First-principles data

HSE06+SOC run on trigonal InGaTeO6 in No. 163, electrons finished: Seebeck coefficient at 900 K (doping 1e+18 per cm³) = -464 μV/K, Seebeck coefficient at 900 K (doping 1e+19 per cm³) = -270 μV/K, Seebeck coefficient at 900 K (doping 1e+20 per cm³) = -105 μV/K
r2SCAN+rVV10 run on orthorhombic rubidium platinum arsenide (Rb2PtAs2) in No. 63 finished: mean phonon frequency (Rb) = 73 cm-1, mean phonon frequency (Pt) = 86 cm-1, mean phonon frequency (As) = 150 cm-1
DFT-HSE06 run on monoclinic Na2CdSiSe3S in No. 8 finished: mean distance from Se to its nearest neighbour = 2.289 Å, mean distance from S to its nearest neighbour = 2.129 Å
DFT-r2SCAN run on orthorhombic intermetallic BaSr2In4 in No. 71 finished: absorption of a small sphere in water (400 to 700 nm) = 26 μm²/μm³, absorption of a small sphere in water (700 to 1350 nm) = 6.6 μm²/μm³
DFT-r2SCAN run on SrCa2Au3 in Cmmm finished: field gradient Vzz (Sr) = 2.03 ×10²¹ V/m², field gradient's asymmetry (Sr) = 0.33, quadrupole coupling size (Sr) = 15.0 MHz, highest NQR line (Sr) = 2.47 MHz, field gradient Vzz (Ca) = -0.50 ×10²¹ V/m², field gradient's asymmetry (Ca) = 0.40
DFT (LDA) run on orthorhombic Ta3Ir2PdGaAl2 in No. 38 (remark: doubtful: it includes the strain energy of another functional's geometry) finished: formation energy = -0.58 eV/atom
r2SCAN with HSE06 band edges run on O3-NaRhO2 in No. 166, Ca substitutional on Na (remark: further charges may be stable) finished: zero phonon line (hole capture at charge 0) = 2.49 eV, relaxation energy (hole capture at charge 0) = 0.80 eV, mean phonon energy (hole capture at charge 0) = 52 meV, lower bound on the Huang Rhys factor (hole capture at charge 0) = 15.5, classical barrier to nonradiative capture (hole capture at charge 0) = 0.89 eV, emission peak if radiative (hole capture at charge 0) = 1.69 eV
r2SCAN+rVV10 shifted to the HSE06 gap run on Cs3Tl3PbCl8 in R-3m finished: onset of direct absorption at 1 per μm = 4.75 eV, computed onset above band gap = 0.34 eV, onset of direct absorption at 10 per μm = 5.25 eV, direct absorption at 589 nm = 0.00 per μm, efficiency of an ideal solar cell 0.5 μm thick by direct absorption = 0.0 %
DD-RSH-CAM run on SrCuSeF in P4/nmm, F vacancy finished: transition level above valence band (+1/0) = 2.21 eV, transition level below conduction band (+1/0) = 1.23 eV
r2SCAN+rVV10 run on triclinic C12H24Cl4CuN6O8S2 in No. 2 finished: nearest neighbours (C–Cl) = 1.73 Å, nearest neighbours (N–Cu) = 2.01 Å
DFT-r2SCAN run on hexagonal AgBe4SbO7 in No. 186 finished: nearest neighbours (Be–O) = 1.64 Å, nearest neighbours (Sb–O) = 1.98 Å, nearest neighbours (Ag–O) = 2.72 Å
DFT-HSE06 run on SrDy2CuO5 in Pnma (remark: 4f levels left out) finished: computed least direct gap = 3.85 eV
r2SCAN+U run on rhombohedral sodium strontium cobalt oxide (NaSr3CoO6) in No. 167 finished: mean Bader basin volume (Na) = 7.8 Å³, mean Bader basin volume (Sr) = 16.2 Å³, mean Bader basin volume (Co) = 6.6 Å³, mean Bader basin volume (O) = 14.1 Å³
DFT-r2SCAN run on hexagonal zinc tungsten nitride (ZnWN2) in No. 194, at a temperature of 600 K finished: lattice thermal conductivity (a) = 9.0 W/(m K), lattice thermal conductivity (b) = 9.0 W/(m K), lattice thermal conductivity (c) = 3.4 W/(m K)
DFT-r2SCAN run on monoclinic AgZn3(CO3)4 in No. 5 finished: electrons per atom (filled shells, Ag 4d) = 9.5, band centre from the valence band top (filled shells, Ag 4d) = -2.40 eV, electrons per atom (filled shells, Zn 3d) = 10, band centre from the valence band top (filled shells, Zn 3d) = -4.33 eV, electrons per atom (filled shells, C 2p) = 1.4, band centre from the valence band top (filled shells, C 2p) = -6.58 eV
r2SCAN+D4 run on rhombohedral GaAlB3N5 in No. 160, +1.5% equibiaxial strain in (0001) finished: lowest optical phonon at the zone centre (negative if imaginary) = 132.3 cm⁻¹, mean electronic relative permittivity = 4.815, long-wavelength refractive index (mean over directions) = 2.194, birefringence (extraordinary less ordinary index) = -0.034